DFT results

Task: estimate the r²SCAN result for Li₃NbO₄ in Pmn2₁ (600 K).
Answer: lattice thermal conductivity within one 100 nm grain (a) 4.4 W/(m K), lattice thermal conductivity within one 100 nm grain (b) 3.5 W/(m K) and lattice thermal conductivity within one 100 nm grain (c) 5.7 W/(m K)

Task: estimate the r²SCAN result for La₄O₄S₃ in Amm2 (300 K).
Answer: lattice thermal conductivity within one 100 nm grain (a) 4.0 W/(m K), lattice thermal conductivity within one 100 nm grain (b) 5.4 W/(m K) and lattice thermal conductivity within one 100 nm grain (c) 1.9 W/(m K)

Task: estimate the r2SCAN+rVV10 result for Ba₈Te₄Se₃S in R-3m (300 K).
Answer: lattice thermal conductivity within one 100 nm grain (a) 2.4 W/(m K), lattice thermal conductivity within one 100 nm grain (b) 2.4 W/(m K) and lattice thermal conductivity within one 100 nm grain (c) 2.9 W/(m K)

Q: What does r²SCAN give for beta-YF3-type GdF₃ (600 K)?
A: The lattice thermal conductivity within one 100 nm grain (a) is 2.1 W/(m K), the lattice thermal conductivity within one 100 nm grain (b) is 2.1 W/(m K) and the lattice thermal conductivity within one 100 nm grain (c) is 1.6 W/(m K).

Q: What does r2SCAN+rVV10 give for GePS in Pnna (600 K)?
A: The lattice thermal conductivity within one 100 nm grain (a) is 3.3 W/(m K), the lattice thermal conductivity within one 100 nm grain (b) is 3.9 W/(m K) and the lattice thermal conductivity within one 100 nm grain (c) is 0.42 W/(m K).

Q: What does r2SCAN+rVV10 give for Ca2ZnSb2 in Ibam (at 600 K)?
A: The lattice thermal conductivity within one 100 nm grain (a) is 0.76 W/(m K), the lattice thermal conductivity within one 100 nm grain (b) is 0.66 W/(m K) and the lattice thermal conductivity within one 100 nm grain (c) is 0.91 W/(m K).

Task: estimate the r²SCAN result for TeO3 in P6322 (at 600 K).
Answer: lattice thermal conductivity within one 100 nm grain (a) 7.8 W/(m K), lattice thermal conductivity within one 100 nm grain (b) 7.8 W/(m K) and lattice thermal conductivity within one 100 nm grain (c) 21 W/(m K)

Task: estimate the r2SCAN+rVV10 result for BaP₃ in P2₁/c (600 K).
Answer: lattice thermal conductivity within one 100 nm grain (a) 0.82 W/(m K), lattice thermal conductivity within one 100 nm grain (b) 0.68 W/(m K) and lattice thermal conductivity within one 100 nm grain (c) 0.91 W/(m K)

Q: What does r²SCAN give for α-Ba₂ZrF₈ (300 K)?
A: The lattice thermal conductivity within one 100 nm grain (a) is 0.79 W/(m K), the lattice thermal conductivity within one 100 nm grain (b) is 1.3 W/(m K) and the lattice thermal conductivity within one 100 nm grain (c) is 1.2 W/(m K).

Q: What does r2SCAN+rVV10 give for BaAg2SnSe2S2 in C2 (at 300 K)?
A: The lattice thermal conductivity within one 100 nm grain (a) is 0.48 W/(m K), the lattice thermal conductivity within one 100 nm grain (b) is 0.43 W/(m K) and the lattice thermal conductivity within one 100 nm grain (c) is 0.65 W/(m K).

Q: What does r²SCAN give for melanothallite (Cu₂OCl₂) (300 K)?
A: The lattice thermal conductivity within one 100 nm grain (a) is 3.2 W/(m K), the lattice thermal conductivity within one 100 nm grain (b) is 4.4 W/(m K) and the lattice thermal conductivity within one 100 nm grain (c) is 1.9 W/(m K).

Task: estimate the r²SCAN result for MgSiF6 in R-3 (at 300 K).
Answer: lattice thermal conductivity within one 100 nm grain (a) 5.4 W/(m K), lattice thermal conductivity within one 100 nm grain (b) 5.4 W/(m K) and lattice thermal conductivity within one 100 nm grain (c) 6.9 W/(m K)

Task: estimate the r2SCAN+rVV10 result for CuSbAs₂ in I-42d (600 K).
Answer: lattice thermal conductivity within one 100 nm grain (a) 3.0 W/(m K), lattice thermal conductivity within one 100 nm grain (b) 3.0 W/(m K) and lattice thermal conductivity within one 100 nm grain (c) 2.8 W/(m K)

Task: estimate the r²SCAN result for Cu₃PtO₆ in R3 (600 K).
Answer: lattice thermal conductivity within one 100 nm grain (a) 3.5 W/(m K), lattice thermal conductivity within one 100 nm grain (b) 3.5 W/(m K) and lattice thermal conductivity within one 100 nm grain (c) 3.4 W/(m K)

Q: What does r²SCAN give for Ca₂Bi₂O₂S₃ in C2/m (300 K)?
A: The lattice thermal conductivity within one 100 nm grain (a) is 1.1 W/(m K), the lattice thermal conductivity within one 100 nm grain (b) is 2.6 W/(m K) and the lattice thermal conductivity within one 100 nm grain (c) is 0.97 W/(m K).

Task: estimate the r2SCAN+rVV10 result for SbP5 in Cm (at 600 K).
Answer: lattice thermal conductivity within one 100 nm grain (a) 0.98 W/(m K), lattice thermal conductivity within one 100 nm grain (b) 6.4 W/(m K) and lattice thermal conductivity within one 100 nm grain (c) 0.46 W/(m K)